Task: estimate the r2SCAN result for NbW3Mo2 (Imma).
Answer: lightness in the CIE L*a*b* color space 79, redness (a*) 2, yellowness (b*) 1 and chroma (C*ab) 3

Q: What does r2SCAN give for cubic ScIr2Ga (Fm-3m, no. 225)?
A: The lightness in the CIE L*a*b* color space is 80, the redness (a*) is -7, the yellowness (b*) is 19 and the chroma (C*ab) is 20.

Q: What does r2SCAN give for tetragonal Ti2TaAuC (P4/mmm, no. 123)?
A: The lightness in the CIE L*a*b* color space is 78, the redness (a*) is -1, the yellowness (b*) is -1 and the chroma (C*ab) is 2.

Task: estimate the r2SCAN result for tetragonal SrGe3 (I4/mmm, no. 139).
Answer: lightness in the CIE L*a*b* color space 83, redness (a*) 1, yellowness (b*) 7 and chroma (C*ab) 7

Task: estimate the r2SCAN result for WMo2MnB4 (Amm2).
Answer: lightness in the CIE L*a*b* color space 80, redness (a*) -1, yellowness (b*) 5 and chroma (C*ab) 5

Q: What does r2SCAN give for Ca3LaSn12 (P4/mmm)?
A: The lightness in the CIE L*a*b* color space is 92, the redness (a*) is -2, the yellowness (b*) is 5 and the chroma (C*ab) is 5.

Task: estimate the r2SCAN result for Zr6Ir7Ga16 (Fm-3m).
Answer: lightness in the CIE L*a*b* color space 78, redness (a*) -3, yellowness (b*) -1 and chroma (C*ab) 3

Task: estimate the r2SCAN+rVV10 result for monoclinic NiAuBi4 (C2/c, no. 15).
Answer: lightness in the CIE L*a*b* color space 83, redness (a*) 1, yellowness (b*) -1 and chroma (C*ab) 1

Q: What does r2SCAN give for monoclinic TiNb4Al (P21/m, no. 11)?
A: The lightness in the CIE L*a*b* color space is 81, the redness (a*) is 3, the yellowness (b*) is 7 and the chroma (C*ab) is 7.

Q: What does r2SCAN give for monoclinic Sc3GaO (C2/m, no. 12)?
A: The lightness in the CIE L*a*b* color space is 75, the redness (a*) is 0.00, the yellowness (b*) is 3 and the chroma (C*ab) is 3.

Task: estimate the r2SCAN result for orthorhombic ordered ScGa0.5Al0.5 (Pmma, no. 51).
Answer: lightness in the CIE L*a*b* color space 82, redness (a*) 0.00, yellowness (b*) 2 and chroma (C*ab) 2

Task: estimate the r2SCAN result for hexagonal ordered Ba0.5Sr0.5Pt4B (P6/mmm, no. 191).
Answer: lightness in the CIE L*a*b* color space 79, redness (a*) -3, yellowness (b*) 7 and chroma (C*ab) 8

Q: What does r2SCAN give for monoclinic VAsP (C2/m, no. 12)?
A: The lightness in the CIE L*a*b* color space is 76, the redness (a*) is -2, the yellowness (b*) is -1 and the chroma (C*ab) is 2.

Q: What does r2SCAN give for orthorhombic ordered PdGe0.5Si0.5 (Pmc21, no. 26)?
A: The lightness in the CIE L*a*b* color space is 77, the redness (a*) is 0.00, the yellowness (b*) is -2 and the chroma (C*ab) is 2.

Q: What does r2SCAN give for monoclinic Y6GeP2Se3 (C2/m, no. 12)?
A: The lightness in the CIE L*a*b* color space is 59, the redness (a*) is 1, the yellowness (b*) is 0.00 and the chroma (C*ab) is 1.

Task: estimate the r2SCAN+rVV10 result for monoclinic In2Hf3Se6 (C2/m, no. 12).
Answer: lightness in the CIE L*a*b* color space 66, redness (a*) -6, yellowness (b*) -5 and chroma (C*ab) 8

Task: estimate the r2SCAN result for orthorhombic SrMg5In7 (Imm2, no. 44).
Answer: lightness in the CIE L*a*b* color space 90, redness (a*) -1, yellowness (b*) -2 and chroma (C*ab) 2

Q: What does r2SCAN give for trigonal HfMnAs2 (P-3m1, no. 164)?
A: The lightness in the CIE L*a*b* color space is 74, the redness (a*) is 2, the yellowness (b*) is 6 and the chroma (C*ab) is 7.

Task: estimate the r2SCAN result for monoclinic Zr2NiGe (P21/m, no. 11).
Answer: lightness in the CIE L*a*b* color space 73, redness (a*) 3, yellowness (b*) 2 and chroma (C*ab) 4

Task: estimate the r2SCAN result for tetragonal Ti3Rh2Cu (P4/mmm, no. 123).
Answer: lightness in the CIE L*a*b* color space 71, redness (a*) 9, yellowness (b*) 0.00 and chroma (C*ab) 9

Q: What does r2SCAN give for Mg5InSn2 (Immm)?
A: The lightness in the CIE L*a*b* color space is 89, the redness (a*) is 1, the yellowness (b*) is -2 and the chroma (C*ab) is 2.

Task: estimate the r2SCAN result for NiAl (P213).
Answer: lightness in the CIE L*a*b* color space 73, redness (a*) -2, yellowness (b*) -9 and chroma (C*ab) 9

Q: What does r2SCAN give for orthorhombic Ca2CoRh2Ir2B4 (Fmmm, no. 69)?
A: The lightness in the CIE L*a*b* color space is 75, the redness (a*) is 1, the yellowness (b*) is 3 and the chroma (C*ab) is 3.

Q: What does r2SCAN give for La2Ni3ZnGe4 (P-4m2)?
A: The lightness in the CIE L*a*b* color space is 72, the redness (a*) is 0.00, the yellowness (b*) is 0.00 and the chroma (C*ab) is 0.00.